Cs2CuAuS2 (C2/m)
functional: r2SCAN
cell volume (Z = 2): 395.6 Å³
volume per atom: 32.97 Å³

SnGeSi8C10 (R3m)
functional: PBEsol
cell volume (hexagonal axes): 660.6 Å³
number of atoms in the cell: 60
volume per atom: 11.01 Å³